| formula | functional | result |
|---|---|---|
| orthorhombic BaTiO3(010)/Al2TiO5(010) junction | r2SCAN+rVV10 | ideal work of separation (W_sep) 1.35 J m⁻²; shortest interfacial contact distance 1.84 angstrom; interface dipole Δ -1.68 eV |
| Cu3Au(100)/Al(100) junction | r2SCAN+rVV10 | ideal work of separation (W_sep) 3.42 J m⁻²; shortest interfacial contact distance 2.39 angstrom; work function difference (Cu3Au minus Al) 0.11 eV |